r²SCAN predicts that Ca3ZnON2 in No. 123 has a zz component of the Zn electric-field-gradient tensor in its principal axis system of -20.9 ×10²¹ V/m², an electric field gradient asymmetry η at the zinc nucleus of 0.00, a Zn NQCC (absolute value) of 61.7 MHz, a max. NQR freq. (Zn) of 18.5 MHz, a zz component of the O electric-field-gradient tensor in its principal axis system of -2.16 ×10²¹ V/m² and an electric field gradient asymmetry η at the oxygen nucleus of 0.00.
r²SCAN+rVV10 predicts that Sr5BiAs2 in No. 140 has a zz component of the Bi electric-field-gradient tensor in its principal axis system of -7.93 ×10²¹ V/m², an electric field gradient asymmetry η at the bismuth nucleus of 0.00, a Bi NQCC (absolute value) of 80.9 MHz, a max. NQR freq. (Bi) of 13.5 MHz, a zz component of the As electric-field-gradient tensor in its principal axis system of -4.35 ×10²¹ V/m² and an electric field gradient asymmetry η at the arsenic nucleus of 0.38.
r²SCAN predicts that Sr2CuZn3Sn4 in No. 115 has a zz component of the Sr electric-field-gradient tensor in its principal axis system of 1.82 ×10²¹ V/m², an electric field gradient asymmetry η at the strontium nucleus of 0.63, a Sr NQCC (absolute value) of 13.4 MHz, a max. NQR freq. (Sr) of 2.17 MHz, a zz component of the Cu electric-field-gradient tensor in its principal axis system of -1.39 ×10²¹ V/m² and an electric field gradient asymmetry η at the copper nucleus of 0.00.
r²SCAN predicts that Zr6TiPd in I4/mmm has a zz component of the Ti electric-field-gradient tensor in its principal axis system of -2.77 ×10²¹ V/m², an electric field gradient asymmetry η at the titanium nucleus of 0.00, a Ti NQCC (absolute value) of 16.6 MHz, a max. NQR freq. (Ti) of 3.55 MHz, a zz component of the Pd electric-field-gradient tensor in its principal axis system of 3.82 ×10²¹ V/m² and an electric field gradient asymmetry η at the palladium nucleus of 0.00.